DFT results

half-Heusler MnPtSn
functional: DFT (PBEsol)
net moment per formula unit: 3.51 μB

TlZr₄O₂N₃ (R-3m)
functional: r2SCAN meta-GGA
net magnetic moment per formula unit: 0.00 μB

Fe₁₁O₁₆ (Cc)
functional: r²SCAN+U
magnetic moment per formula unit: 14.00 μB

YBO₃ (yttrium borate) (R-3c)
functional: r²SCAN+rVV10
net magnetic moment: 0.00 μB per formula unit